Simulation summary

PtCuSb2 (P-3m1) by GGA-PBEsol => lowest zone-center optical phonon frequency (negative if imaginary) 74.98 cm⁻¹, α_V/3 (300 K) 12.41 10⁻⁶/K, linear thermal expansion coefficient perpendicular to the c axis at 300 K 15.09 10⁻⁶/K, c-axis coefficient of thermal expansion (CTE) at 300 K 7.060 10⁻⁶/K, mode-averaged Grüneisen parameter at T = 300 K 1.984, molar heat capacity at constant pressure and 300 K 100.00 J/(mol K)
RhPt3Pd2 (P4/mmm) by PBEsol+DMFT => electronic specific heat coefficient 27.210 mJ/(mol K²)